Computed values

sX-LDA gives CuIn2PSe2 (space group I-4m2, no. 119) a theoretical E_gap of 0.91 eV.

an optimally tuned hybrid with spin-orbit coupling gives ilmenite-type CuVO3 (space group R-3) a theoretical E_gap of 1.18 eV.